Simulation summary

compound; theory; remark; result; expt.
SrP(10-10)/tetragonal BaTiO3(100); r2SCAN+rVV10 with HSE06 band edges; -; "hole barrier from the film into the substrate 3.19 eV; electron barrier from the substrate into the film 1.04 eV"; -
InGaAs2(100) [zincblende (110)]/SiO2(100) (P41212); r2SCAN+rVV10 with HSE06 band edges; -; "hole barrier from the film into the substrate 3.37 eV; electron barrier from the substrate into the film -3.62 eV"; -
SnSe(010) (Cmcm)/TiPtGe(100); r2SCAN+rVV10 with HSE06 band edges; -; "hole barrier from the film into the substrate -0.04 eV; electron barrier from the substrate into the film -1.05 eV"; -
TlInS2(0001)/NaInS2(10-11); r2SCAN+rVV10 with HSE06 band edges; -; "hole barrier from the film into the substrate 1.50 eV; electron barrier from the substrate into the film -0.523 eV"; -
monoclinic Al2O3(100)/AgInSe2(101); r2SCAN+rVV10 with HSE06 band edges; -; "hole barrier from the film into the substrate -2.42 eV; electron barrier from the substrate into the film 3.34 eV"; -
F-43m InSb(110) on Pna21 BiInO3(100); r2SCAN+rVV10 with HSE06 band edges; -; hole barrier from the film into the substrate 2.19 eV; -
YSF(0001)/KAgO(110); r2SCAN+rVV10 with HSE06 band edges; -; "hole barrier from the film into the substrate 1.20 eV; electron barrier from the substrate into the film 1.77 eV"; -
SiC(111)B (F-43m)/cubic ZrO2(111); r2SCAN+rVV10 with HSE06 band edges; -; "hole barrier from the film into the substrate 2.01 eV; electron barrier from the substrate into the film -0.765 eV"; the interface of ZrO2 with SiC (4H): conduction band offset 1.6 eV (ZrO2's edge is the higher)
P63/mmc LaSeF(0001) on R-3m Bi2Se3(0001); r2SCAN+rVV10 with HSE06 band edges; -; hole barrier from the film into the substrate 0.85 eV; -
MgAl2Se4(0001)/CaF2(111); r2SCAN+rVV10 with HSE06 band edges; -; "hole barrier from the film into the substrate 4.00 eV; electron barrier from the substrate into the film -3.53 eV"; -
BaWO4(101)/monoclinic HfZrO4(001) [ferroelectric hafnia (100)]; r2SCAN+rVV10 with HSE06 band edges; -; "hole barrier from the film into the substrate -0.375 eV; electron barrier from the substrate into the film 0.121 eV"; -
HfSe3(001)/ScNiSb(110); r2SCAN+rVV10 with HSE06 band edges; -; "hole barrier from the film into the substrate -0.905 eV; electron barrier from the substrate into the film -0.439 eV"; -
Si2N2O(100)/SnWO4(010); r2SCAN+rVV10 with HSE06 band edges; -; "hole barrier from the film into the substrate -2.74 eV; electron barrier from the substrate into the film 2.13 eV"; -
WS2(0001)/MoSe2(0001); r2SCAN+rVV10 with HSE06 band edges; -; "hole barrier from the film into the substrate -0.26 eV; electron barrier from the substrate into the film -0.15 eV"; -
cubic GeTe(100)/ZnGa2O4(100); r2SCAN+rVV10 with HSE06 band edges; -; "hole barrier from the film into the substrate 4.06 eV; electron barrier from the substrate into the film -0.07 eV"; -
P-3m1 BaMg2As2(0001) on Fd-3m Si(110), fit 2; r2SCAN+rVV10 with HSE06 band edges; -; "hole barrier from the film into the substrate -0.471 eV; electron barrier from the substrate into the film -0.0136 eV"; -
Pnnm CaCl2(010) on P63/mmc BN(0001); r2SCAN+rVV10 with HSE06 band edges; -; "hole barrier from the film into the substrate -2.04 eV; electron barrier from the substrate into the film -0.511 eV"; -
P-4m2 InGaSb2(100) [zincblende (110)] on Pnma CaSnO3(100); r2SCAN+rVV10 with HSE06 band edges; -; "hole barrier from the film into the substrate 2.80 eV; electron barrier from the substrate into the film -1.29 eV"; -
Mg2Ge(111)/BeTe(110); r2SCAN+rVV10 with HSE06 band edges; -; "hole barrier from the film into the substrate 1.33 eV; electron barrier from the substrate into the film -0.632 eV"; -
ZnSnSb2(110)/AgGaTe2(110); HSE; not checked against measurements; "hole barrier from the film into the substrate 0.58 eV; electron barrier from the substrate into the film -0.12 eV"; -
MgSe2(100)/MnO(100); r2SCAN+rVV10 with HSE06 band edges; -; "hole barrier from the film into the substrate -0.63 eV; electron barrier from the substrate into the film -0.97 eV"; -
CdSnP2(101)/CuInSe2(101), lattice match 2; r2SCAN+rVV10; this method missed its lab check; "hole barrier from the film into the substrate -0.03 eV; electron barrier from the substrate into the film 0.79 eV"; -
LaYO3(110)/InN(10-10); r2SCAN+rVV10 with HSE06 band edges; -; "hole barrier from the film into the substrate -1.35 eV; electron barrier from the substrate into the film 4.32 eV"; -
LiF(100)/Ba2MgWO6(100); r2SCAN+rVV10 with HSE06 band edges; -; "hole barrier from the film into the substrate -2.45 eV; electron barrier from the substrate into the film 5.11 eV"; -